- CoAl₃ in R-3m, No. 166: EAM (force field) volume of the conventional unit cell (hexagonal axes) 168.9 Å³, number of formula units Z 3
- Ba2Nb7O6N4 in I4/mmm: r2SCAN meta-GGA volume of the conventional unit cell 529.7 Å³, number of formula units Z 2
- Sn3Ge6Si in R3m: DFT (PBEsol) volume of the conventional unit cell (hexagonal axes) 778.7 Å³, number of atoms in the cell 30
- AgO2 in Pa-3: r2SCAN meta-GGA volume of the conventional unit cell 129.2 Å³, number of formula units Z 4, volume per atom 10.77 Å³
- Cd2HgS3 in P3m1: DFT (PBE) volume of the conventional unit cell 157.8 Å³, number of atoms in the cell 6
- dititanium oxide in Pnnm, No. 58: r2SCAN meta-GGA volume of the conventional unit cell (6 atoms) 72.24 Å³, volume per atom 12.04 Å³
- Y3NpH8 in Pm-3m: r2SCAN meta-GGA (remark: not the ground state; doubtful: the cells may be in different spin or electronic states, so their differences needn't come from the stated change) volume of the conventional unit cell (Z = 1) 141.9 Å³
- CsVP₂S₇ in C2, No. 5: r2SCAN meta-GGA volume of the conventional unit cell (Z = 2) 575.1 Å³, volume per atom 26.14 Å³